DFT results

| crystal | space group | system | method | change of the net moment by a vacancy [μB] |
|---|---|---|---|---|
| Pd2AuGa | P4/mmm | neutral Ga vacancy | r²SCAN+rVV10 | 0.00 |
| MgPt2Al | Fm-3m | neutral aluminum-site vacancy | DFT (r2SCAN) | 0.00 |
| Sr2PtCu | P21/m | neutral copper-site vacancy | DFT (r2SCAN) | 0.00 |